First-principles data

| Compound | Symmetry | System | Functional | Superconducting temperature by anisotropic Eliashberg theory in r2SCAN, with any correction for spin-orbit coupling [K] |
|---|---|---|---|---|
| SmNi2Ge2 | I4/mmm | spin-orbit: if heavy | anisotropic Eliashberg theory in r²SCAN | 0.8 |
| trigonal Al2 C1 O1 Ti4 | P-3m1 | - | anisotropic Eliashberg theory in r²SCAN | 0.9 |
| SrPd4Al8 | I4/mmm | - | anisotropic Eliashberg theory in r²SCAN | 0.0 |